{"compound": "orthorhombic Rb3AsSe4", "space_group": "No. 62", "method": "r2SCAN", "conventional cell volume [Å³]": 1127, "number of formula units Z": 4}